When a sheet of In3Ga3S2Te4 (Cm) (3 layers) is calculated with r2SCAN+D3(BJ), the cleavage energy is 0.26 J/m2. When a 2D sheet of ordered ScOCl<sub>0.5</sub>Br<sub>0.5</sub> (No. 25) (1L) is calculated with r2SCAN+D3(BJ), the cleavage energy is 0.23 J/m2. We ran rVV10 on a sheet of H3OBr (R3m) (1 layer) and found that its cleavage energy is 0.22 J/m2. When a sheet of SbS2 (C2/m) (2 layers) is calculated with r2SCAN+D3(BJ), the cleavage energy is 0.42 J/m2. When a 2D sheet of As<sub>5</sub>P (No. 39) (N = 2 layers) is calculated with rev-vdW-DF2, the cleavage energy is 0.53 J/m2. We ran rVV10 on a 2D sheet of ordered W<sub>0.4</sub>Mo<sub>0.6</sub>S<sub>2</sub> (No. 8) (N = 2 layers) and found that its cleavage energy is 0.48 J/m2.